Simulation summary

TiMo2GaC2 [P63/mmc] by vdW-DF3-opt1 -> density of states within about 0.4 eV of the Fermi level 0.441 states/eV per atom
Ta2HfN [No. 129], Sn on the Hf site, 1-in-8 replacement by BEEF-vdW -> density of states within about 0.4 eV of the Fermi level 0.703 states/eV per atom
Pd2FeMg [No. 123] by DFT-r2SCAN -> permittivity at 633 nm (ε1) -11, permittivity at 633 nm (ε2) 22
tetragonal SrGa4(101)/trigonal Ta2N(11-2-1) junction by r2SCAN+rVV10 -> work of separation 2.63 J/m², shortest distance across 2.64 Å, contact potential 0.141 eV
MgSr2S3 [No. 62] by DFT-r2SCAN -> bulk over shear modulus 1.86, longitudinal sound speed 5.09 km/s, transverse sound speed 2.85 km/s, mean sound speed 3.17 km/s, Debye temperature 324 K, minimum lattice thermal conductivity 0.71 W/(m K)
I-4 Cu2ZnGeTe4(100) on C2/m Sb2AsS2(20-1) by r2SCAN+rVV10 -> work of separation 0.20 J/m², shortest distance across 3.33 Å, interface dipole -0.12 eV
lüneburgite (Mg3[BPO4(OH)3]2·6H2O) by r2SCAN+rVV10 -> computed band gap 5.86 eV
ZnBiO3 [No. 146] by r2SCAN+rVV10 -> volume 12.5 Å³ per atom
CaGeTe2 [No. 123] by r2SCAN+rVV10 -> energy of formation -0.92 eV per atom
tetragonal perovskite TiBaO3, Ni on the Ba site, Δμ at the growth limit of lowest defect ΔH_f by r2SCAN with HSE06 band edges (remark: further charges may be stable; By its imaginary polar vibration the perfect crystal would distort at 0 K, and these numbers are for the undistorted form) -> formation energy with Fermi level at valence band top (charge +2) -0.47 eV, formation energy with Fermi level at valence band top (charge +1) -0.01 eV, formation energy with Fermi level at valence band top (charge 0) 1.54 eV, formation energy with Fermi level at valence band top (charge -1) 4.46 eV, formation energy with Fermi level at valence band top (charge -2) 8.45 eV
V12NiGa3 [Pmmm] by DFT-r2SCAN -> energy of formation -0.22 eV per atom
ordered Mg0.125Zn0.875O (11-20) [No. 156], terminated by a half-occupied layer of Zn4O4 over MgZn3O4, from the bulk band edges by DFT-HSE06 -> surface ionization energy 7.09 eV
MgHg3Se4 [P-43m], F on Se's site by r2SCAN+rVV10 with HSE06 band edges -> transition level above valence band (+1/0) 0.76 eV, transition level below conduction band (+1/0) 0.00 eV
BiMgBaF [No. 129], p-type carriers by HSE06 with spin–orbit coupling -> Seebeck coefficient at 900 K (doping 1e+18 per cm³) 516 μV/K, Seebeck coefficient at 900 K (doping 1e+19 per cm³) 384 μV/K, Seebeck coefficient at 900 K (doping 1e+20 per cm³) 200 μV/K, Seebeck coefficient at 900 K (doping 1e+21 per cm³) 92 μV/K
Y2SrO4 [No. 63] by PET-OMAD-S+D3(BJ) (machine-learned potential) -> lowest optical phonon at the zone centre (negative if imaginary) 55.41 cm⁻¹, mean lattice thermal conductivity at 300 K 8.343 W/(m K), mean lattice thermal conductivity at 300 K with a single isotope of each element 8.360 W/(m K) [experiment: Y2SrO4 (Pnma): thermal conductivity 7.6 W/(m K) (polycrystal, 300 K, 98.8% dense, laser flash)]
FeN3O3Br [P63mc] by r2SCAN+D3(BJ) (remark: doubtful) -> mean electron mass 6.61 electron masses
rhombohedral CaPtF6(01-12)/hexagonal MoSe2(0001) heterointerface by r2SCAN+rVV10 with HSE06 band edges -> valence offset (film less substrate) -3.30 eV, conduction offset (film less substrate) -0.0538 eV
orthorhombic-I HfO2 (121) [No. 61] by DFT-r2SCAN -> surface ionization energy 7.05 eV
LaLuP2O8 [No. 119] by DFT-HSE06 -> energy of formation -3.11 eV per atom
Ba6As2NSe [No. 14] by DFT-HSE06 -> computed band gap 0.00 eV
Cu2LiAsS4 [No. 121] by DFT-HSE06 -> elastic Debye temperature 332.9 K
SnAuHf6 [No. 200] by DFT-r2SCAN -> bulk modulus 125 GPa
MnAu6Al [I4/mmm] by DFT-r2SCAN -> mean Bader basin volume (Mn) 10.4 Å³, mean Bader basin volume (Au) 19.6 Å³, mean Bader basin volume (Al) 6.6 Å³
tetragonal AgInS2(101)/tetragonal AgAlSe2(101) heterointerface by r2SCAN+rVV10 (remark: not checked against measurements) -> valence offset (film less substrate) -0.01 eV, conduction offset (film less substrate) -0.99 eV